First-principles data

Calculations on Al6ScTi (P-6m2) with DFT (r2SCAN) yield a scandium 3d density of states at the Fermi energy per eV per scandium atom of 0.37, a titanium 3d density of states at the Fermi energy per eV per titanium atom of 1.11 and an aluminum 3p density of states at the Fermi energy per eV per aluminum atom of 0.16.